Ni5IrGa6 [C2/m] by r²SCAN → 400–700 nm absorption cross section per volume of a sphere in water in the small-particle limit 20 μm²/μm³, 700–1350 nm absorption cross section per volume of a sphere in water in the small-particle limit 8.0 μm²/μm³